First-principles data

formula  symmetry  system  functional  remark  result  measured
a-GeSeS (atomic ratio Ge:Se:S = 8:36:56)  -  -  r²SCAN+rVV10  a learned potential made the glass  harmonic heat capacity (100 K) 0.280 J/(g K); harmonic heat capacity (150 K) 0.348 J/(g K); harmonic heat capacity (200 K) 0.390 J/(g K); harmonic heat capacity (250 K) 0.416 J/(g K); harmonic heat capacity (300 K) 0.432 J/(g K); harmonic heat capacity (400 K) 0.451 J/(g K)  -
L12 MnPt3  No. 221  +1.6% biaxial strain in the (110) plane  r²SCAN+rVV10  -  density of states within about 0.2 eV of the Fermi level 0.733 states/eV per atom; mean Fermi velocity 4.611 10⁵ m/s; spin polarisation near the Fermi level 19.40 %; largest spin moment on one atom 4.064 μB  unstrained MnPt3 (Cu3Au type, Pm-3m): ordered moment 3.64 μB (for Mn)
tetragonal GaAl2Sb3  No. 119  -  r²SCAN  -  lowest optical phonon at the zone centre (negative if imaginary) 63.06 cm⁻¹; mean lattice thermal conductivity at 300 K 40.53 W/(m K); lattice thermal conductivity across the c axis at 300 K 42.65 W/(m K); mean lattice thermal conductivity at 300 K with a single isotope of each element 41.45 W/(m K)  -
orthorhombic TiV2CrN4  No. 65  -  PBEsol  doubtful  net magnetic moment 0.04 μB per atom  -
tetragonal In2Se2S  No. 109  -  r²SCAN  -  powder d 5.37 pm/V; largest d with pump and harmonic polarised alike 10.6 pm/V; Miller ratio 0.089 pm/V  -
fcc Au(111)/rhombohedral Sb2Te2Se(0001)  -  -  r²SCAN+rVV10  this method failed a lab check: work of separation  work of separation 0.671 J/m²  -
La3Pd4Ga7  C2/m  (20-1) surface  r²SCAN+rVV10  -  work function 3.84 eV  -
trigonal RbV3Cl12  No. 147  -  r²SCAN+U+rVV10  -  magnetisation 0.093 T; spin polarisation at Fermi level 100 %  -
Cs2KScF6  Fm-3m  -  r²SCAN  -  bulk modulus 38 GPa  -
orthorhombic SrZn2GaSi  No. 44  -  r²SCAN  -  states at the Fermi level per eV per atom of its element (Sr 4d) 0.26; states at the Fermi level per eV per atom of its element (Zn 3d) 0.008; states at the Fermi level per eV per atom of its element (Ga 4s) 0.038; states at the Fermi level per eV per atom of its element (Ga 4p) 0.22; states at the Fermi level per eV per atom of its element (Si 3p) 0.19  -
NbPtSi  Pnma  -  r²SCAN  -  states at Fermi level with spin-orbit coupling 0.49 per eV per atom; cohesive energy with spin-orbit coupling 6.24 eV/atom  -
cubic MgZnC  No. 216  1 + 1 superlattice  SevenNet-l3i5 (machine-learned potential)  -  formation energy 0.26 eV per atom  -